Computed values

| Crystal | Space group | System | Theory | Frequency of the lowest Γ-point optical mode (negative values denote imaginary frequencies) [cm-1] |
|---|---|---|---|---|
| NbRuSi | P-6m2 | (10-10) plane strained biaxially by +3%, remaining dimensions unchanged | HSE06 | 117.1 |